Simulation summary

compound  symmetry  theory  density [g/cm³]  energy above competing phases [meV/atom]  states at Fermi level [per eV per atom]
calcium gallium nitride (Ca₇Ga₃N₂)  Cmmm  PBEsol  3.18  18  0.56